According to DFT-PBEsol, hafnium nitride (P6<sub>3</sub>/mmc, hexagonal) (remark: doubtful) has an average v<sub>F</sub> of 5.072 10⁵ m/s.
According to PW91, D022 vanadium trialuminide (+1% (001) biaxial strain) has an average v<sub>F</sub> of 2.093 10⁵ m/s, an E<sub>strain</sub> of 2.993 meV atom⁻¹ and an average in-plane stress (tensile positive) of 2.928 GPa.
At the DFT-PBE level, InGaSb2 (P4/mmm) (remark: doubtful) shows an average v<sub>F</sub> of 8.307 10⁵ m/s.
According to DFT-PBE, L12 ScGa<sub>3</sub> (cell parameters taken from ScAl<sub>3</sub>) (remark: doubtful) has an average v<sub>F</sub> of 6.345 10⁵ m/s.
At the DFT-PBE level, omega-titanium (P = 3 GPa) shows an average v<sub>F</sub> of 2.424 10⁵ m/s.
At the r²SCAN+SOC level, NaTh<sub>3</sub> (Pm-3m, cubic) (remark: doubtful) shows an average v<sub>F</sub> of 3.442 10⁵ m/s.
At the DFT-PBEsol level, TaSbS<sub>2</sub> (P-6m2, hexagonal) (remark: doubtful) shows an average v<sub>F</sub> of 7.438 10⁵ m/s.
According to PBE+SOC, L12 Pt<sub>3</sub>Ag has an average v<sub>F</sub> of 3.770 10⁵ m/s.